Computed values

With r2SCAN+rVV10, we obtain for zinc orthostannate (101) [Imma] [spinel (111)] on a calcium magnesium nitride (0001) [P-3m1] substrate an ideal work of separation of 1.98 J/m^2, a minimum distance across the interface d_min of 1.85 Å and an interface dipole of -0.15 eV.

Calculations on sodium tetrachlorogallate (P2_12_12_1) with r²SCAN (remark: signs depend on the cell's orientation) yield a second-order NLO tensor element d14 of 0.17 pm/V.

With GGA-PBEsol, we obtain for GaAlPt2NiTi (Pmm2) (superlattice, 2/2 stacking) an atomic volume of 14.0 Å3/atom.

Calculations on calcium nickel silicide (CaNiSi) (P2_13) with r²SCAN yield a Drude plasma energy ħΩ_p of 2.69 eV, a v_F,rms of 5.13 ×10⁵ m/s and a resistivity–mean free path product (ρλ) of 35.4 ×10⁻¹⁶ Ω m².

Calculations on Sr5B3O9F (Pnma) with r²SCAN yield an electron–LO-phonon coupling constant α_e of 3.22, a stabilisation energy of the electron polaron of 164 meV, a m*_pol (electron) of 1.1 mₑ, a Fröhlich electron-phonon coupling parameter for holes of 18.5 and an average longitudinal optical (LO) phonon energy of 49 meV.

Calculations on AgPb2HCl6 (P21/c) with r2SCAN+rVV10 yield a hydrogen 1s band centre (filled states only, valence band top at zero) of -6.11 eV, a n(Cl 3p) per atom summed over filled states of 5.5 and a chlorine 3p band centre (filled states only, valence band top at zero) of -2.35 eV.

With r²SCAN, we obtain for La3NbPd12 (P4/mmm) an atomic volume of 17.7 Å3/atom.

Calculations on C4H9CdCl3N2O (P2_1/c) with r2SCAN+rVV10 yield a shear modulus of 6.6 GPa, a modulus of elasticity in tension of 17.4 GPa, a Poisson's ratio σ of 0.31, a ρ of 2.23 g/cm³, a bulk modulus under hydrostatic loading of 15.1 GPa and a universal anisotropy index A^U of 1.4.

With r²SCAN, we obtain for Cu2Sr2SbP (P-6m2) a Sr 4d PDOS at E_F (states/eV/Sr atom) of 0.19, a Cu 3d PDOS at E_F (states/eV/Cu atom) of 0.014, a Sb 5s PDOS at E_F (states/eV/Sb atom) of 0.00, a Sb 5p PDOS at E_F (states/eV/Sb atom) of 0.081 and a P 3p PDOS at E_F (states/eV/P atom) of 0.023.

With r²SCAN, we obtain for niobium molybdenum carbide (Nb2Mo2C3) (C2/m) an unscreened plasma energy of the conduction electrons of 4.08 eV, a minimum unscreened plasma energy over polarizations of 3.29 eV, an energy of the lowest plasmon mode of 23.97 eV, a solar absorptance at zero transmittance of 41 %, a VLT (10 nm film) of 18 % and a width of the hyperbolic region of 0.00 eV.

Calculations on thallium strontium vanadium oxide (TlSrVO4) (P2_12_12_1) with HSE yield a high-frequency dielectric constant ε_∞ of 4.01, a refractive index of 2.00, a birefringence δ of 0.068, a sub-bandgap reflectance of 0.112 and a clamped-ion polarisability of 13.3 Å³ per formula unit.

Calculations on holes in the valence band of RbZn4B3O9 (P2/c) with HSE06 + spin-orbit coupling yield a maximum power factor divided by relaxation time at 300 K of 15 ×10¹⁰ W/(m K² s), a maximum power factor divided by relaxation time at 600 K of 19 ×10¹⁰ W/(m K² s) and a maximum power factor divided by relaxation time at 900 K of 18 ×10¹⁰ W/(m K² s).

Calculations on holes in the valence band of kesterite-type CZTS with HSE06 + spin-orbit coupling yield a thermopower at 600 K for a doping level of 1e+18 cm⁻³ of 682 μV/K, a thermopower at 600 K for a doping level of 1e+19 cm⁻³ of 485 μV/K, a thermopower at 600 K for a doping level of 1e+20 cm⁻³ of 291 μV/K and a thermopower at 600 K for a doping level of 1e+21 cm⁻³ of 120 μV/K.

Calculations on Li2HfS3 (C2/c) with r2SCAN shifted to the HSE06 gap yield a refractive index at 589 nm in a direction 3° from the a axis of 2.66, a refractive index along the b axis at 589 nm of 2.78 and an index of refraction at 589 nm almost perpendicular to the ab-plane of 2.85.

With HSE, we obtain for ordered BeS0.2Te0.8 (R3m) (biaxial ε_∥ = +2%, (10-10) plane) (remark: without LO-TO splitting) an ω_max(Γ) of 573 cm^-1.

Calculations on Ca5AgGa4 intermetallic (P4/mmm) with r²SCAN yield an elastic constant C11 of 63.0 GPa, an elastic constant C12 of 31.5 GPa, an elastic constant C13 of 31.4 GPa, an elastic constant C33 of 63.5 GPa, an elastic constant C44 of 38.4 GPa and an elastic constant C66 of 41.5 GPa.

With r²SCAN, we obtain for Sr5Zn6 intermetallic (Cmmm) a ρλ along the worst axis of 39.0 ×10⁻¹⁶ Ω m².

Calculations on vanadium dioxide (C2/c) with r2SCAN+U yield an elastic constant C46 of 2.6 GPa.

Calculations on C22H12Se4 (P-1) with SG4 yield an electron band mass of 2.02 mₑ.

Calculations on indium gallium neptunium bromide (In2GaNpBr6) (R3) with r2SCAN+rVV10 yield an abs(m_spin) on Np (SOC) of 3.62 μ_B and a total spin mag. moment incl. SO coupling of 3.88 μB per formula unit.

Calculations on PdAsO4·H2O (C2/c) with r²SCAN yield an AFM ordering temperature (T_N) of 47 K, a T_MFA of 208 K, a Θ_CW of -226 K, a bandwidth of the spin-wave dispersion of 105 meV, a maximum magnon velocity of 64 km/s and a spin-wave velocity along the slowest direction of 8.6 km/s.

With r2SCAN + spin-orbit coupling, we obtain for CsSi3O7H (P2_12_12_1) a hole-band spin splitting of 1 meV and a SOC-induced conduction-band spin splitting of 0.00 meV.

With HSE06 + spin-orbit coupling, we obtain for PtCuAsS2 (Cmc2_1) a Seebeck coefficient along a at zero doping and T = 300 K of 138 μV/K, a Seebeck coefficient along a at zero doping and T = 600 K of 78 μV/K, a Seebeck coefficient along a at zero doping and T = 900 K of 42 μV/K, a Seebeck coefficient along b at zero doping and T = 300 K of -308 μV/K, a Seebeck coefficient along b at zero doping and T = 600 K of -182 μV/K and a Seebeck coefficient along b at zero doping and T = 900 K of -121 μV/K.

Calculations on Sr2PdGa3 (Pmm2) with r²SCAN yield a Drude plasma energy ħΩ_p of 4.21 eV, a v_F,rms of 5.46 ×10⁵ m/s, a resistivity–mean free path product (ρλ) of 17.5 ×10⁻¹⁶ Ω m², a minimum plasma frequency of 3.43 eV, a plasma frequency along the direction where it is highest of 4.66 eV and a ρλ along the most favorable axis of 16.6 ×10⁻¹⁶ Ω m².